Computed values

With r²SCAN, we obtain for YZn₃Si (space group I4mm) a lightness (L*) of 78, an a* value of 3, a colour coordinate b* of 0.00 and a chroma (C*ab) of 3.

Calculations on Mg4In3 (space group P63/m) with r²SCAN yield a lightness (L*) of 96, an a* value of 0.00, a colour coordinate b* of 0.00 and a chroma (C*ab) of 0.00.